Simulation summary

crystal & space group & functional & result \\
\hline
HfTiS$_4$ & P2$_1$, #4 & GGA-PBEsol & cell volume 218.9 Å³; number of formula units Z 2; volume per atom 18.24 Å³ \\
ScInGa2O6 & Cm & MACE-MPA-0 (machine-learned potential) & cell volume 248.9 Å³; number of atoms in the cell 20 \\
HfSnO$_4$ & C2/m, #12 & BEEF-vdW & cell volume 180.3 Å³; number of atoms in the cell 12; volume per atom 15.03 Å³ \\
FeRu$_2$Co$_3$Ga$_6$ & C2/m, #12 & r2SCAN+rVV10 & cell volume 291.8 Å³; number of atoms in the cell 24 \\
CoNi$_2$Se$_4$ & C2/m, #12 & GGA-PBEsol & cell volume (14 atoms) 218.8 Å³; volume per atom 15.63 Å³ \\
Cu$_3$Al & R$\bar{3}$m, #166 & r2SCAN+SOC & cell volume (hexagonal axes, 12 atoms) 148.4 Å³ \\
LaCuIn$_3$ & Fmm2, #42 & GGA-PBEsol & cell volume (20 atoms) 464.4 Å³; volume per atom 23.22 Å³ \\
CoAgTe4 & P21/c & GGA-PBEsol & cell volume 277.6 Å³; number of atoms in the cell 12; volume per atom 23.13 Å³ \\
ordered Si$_{0.5}$Ge$_{0.5}$ & Amm2, #38 & HSE & cell volume (16 atoms) 342.6 Å³ \\
Cu2HgSiTe4 & Fmm2 & r²SCAN & cell volume (32 atoms) 896.6 Å³ \\
Ba$_3$Sr$_4$O$_7$ & R$\bar{3}$m, #166 & r²SCAN & cell volume (hexagonal axes, 42 atoms) 792.1 Å³ \\
ScLa & P4/nmm & revTPSS & cell volume 117.6 Å³; number of atoms in the cell 4 \\